Simulation summary

[TM] wurtzite magnesium telluride (space group P63mc, no. 186): volume of the unit cell = 132.6 Å³, number of formula units Z = 2